Simulation summary

| compound | symmetry | method | result |
|---|---|---|---|
| CsTlAl2O4 | R3 | r2SCAN meta-GGA | density 5.92 g/cm³; energy above the convex hull of competing phases 21 meV atom⁻¹; E_coh per atom 5.19 eV atom⁻¹ |
| HgThF6 | P21/m | DFT (PBEsol) | density 8.47 g/cm³ |
| Mg(ClO2)2 | P-1 | r²SCAN+rVV10 | density 2.81 g/cm³; energy above the convex hull of competing phases 225 meV atom⁻¹; E_coh per atom 3.03 eV atom⁻¹ |
| Ge2Si7Cl | R-3m | r²SCAN+rVV10 | density 2.92 g/cm³; energy above the convex hull of competing phases 24 meV atom⁻¹; E_coh per atom 4.48 eV atom⁻¹ |